{"compound": "BeZn₃Te₄", "space_group": "I4̄2m", "system": "temperature: 900, bands: hse06, carriers: electrons, doping: 19", "method": "strained cells' levels (r2SCAN, without spin-orbit coupling)", "electrons' deformation potential [eV]": 3.7}
{"compound": "Zn2WO4", "space_group": "C2/c", "method": "strained cells' levels (r2SCAN, without spin-orbit coupling)", "electrons' deformation potential [eV]": 1.2}
{"compound": "Mg₆Se₅S", "space_group": "C2/m", "method": "strained cells' levels (r2SCAN, without spin-orbit coupling)", "electrons' deformation potential [eV]": 1.4}
{"compound": "Bi₂TeS₂", "space_group": "R3m", "method": "strained cells' levels (r2SCAN, without spin-orbit coupling)", "electrons' deformation potential [eV]": 4.2}
{"compound": "PoSe₂", "space_group": "P3̄m1", "system": "temperature: 300, bands: hse06, carriers: electrons, doping: 19", "method": "strained cells' levels (r2SCAN, without spin-orbit coupling)", "electrons' deformation potential [eV]": 5.2}